Q: What does DFT-r2SCAN give for Cr5Te4Se4 in C2/m (remark: metallic, and in good metals electrons carry most of the heat)?
A: The K/μ is 1.92, the vl is 3.76 km s⁻¹, the shear wave velocity is 2.09 km s⁻¹, the Debye-averaged speed of sound is 2.32 km s⁻¹, the TD is 242 K and the minimum lattice thermal conductivity is 0.54 W/m·K.

Task: estimate the DFT-r2SCAN result for yttrium manganese sulfide (YMn4S8) in No. 166.
Answer: net spin moment 0.39 μB per atom

Q: What does TPSS give for ordered W0.75Mo0.25 in No. 63?
A: The electronic density of states near the Fermi level (within about 0.2 eV) is 0.462 states/eV per atom.

Q: What does r²SCAN+rVV10 give for C13H11Cl2N2Sb in P21/m?
A: The per-atom electron population of the occupied Sb(5s) states is 1.8, the VBM-referenced center of mass of the occupied Sb 5s partial DOS is -6.71 eV, the per-atom electron population of the occupied Sb(5p) states is 1.9, the VBM-referenced center of mass of the occupied Sb 5p partial DOS is -2.63 eV, the per-atom electron population of the occupied Cl(3p) states is 5.6 and the VBM-referenced center of mass of the occupied Cl 3p partial DOS is -1.47 eV.

Task: estimate the DFT-r2SCAN result for Cu5ZnSi in Cmcm.
Answer: CIELAB lightness 84, a* coordinate in CIELAB color space -1, CIELAB yellow-blue coordinate b* 4 and C* value in CIELAB color space 4

Q: What does r²SCAN+rVV10 give for (TeCl3)(AsF6) in No. 14?
A: The per-atom electron population of the occupied As(4s) states is 0.6, the VBM-referenced center of mass of the occupied As 4s partial DOS is -9.52 eV, the per-atom electron population of the occupied As(4p) states is 0.9, the VBM-referenced center of mass of the occupied As 4p partial DOS is -5.74 eV, the per-atom electron population of the occupied Te(5s) states is 1.8 and the VBM-referenced center of mass of the occupied Te 5s partial DOS is -9.95 eV.

Task: estimate the DFT-PBEsol result for La3CoGaS7 in P63.
Answer: largest on-site spin moment 0.785 μ_B

Q: What does DFT-r2SCAN give for strontium iridium silver germanide (SrIrAgGe) in No. 129?
A: The Fermi-level DOS including spin-orbit effects is 0.42 per eV per atom.